Calculated properties

r2SCAN with HSE06 band edges predicts that an interstitial H atom (H_i) in Ga27As26N (P1, no. 1) has a zero phonon line (hole capture at charge 0) of 0.86 eV, a relaxation energy (hole capture at charge 0) of 0.44 eV, a mean phonon energy (hole capture at charge 0) of 47 meV, a classical barrier to nonradiative capture (hole capture at charge 0) of 0.11 eV, an emission peak if radiative (hole capture at charge 0) of 0.43 eV and an emission width at 300 K (hole capture at charge 0) of 0.40 eV.
r²SCAN gives largely disordered Al on amorphous HfO2 with 4.5 O/nm² between them (remark: a learned potential made the glass) a work function of the parted electrode of 4.630 eV.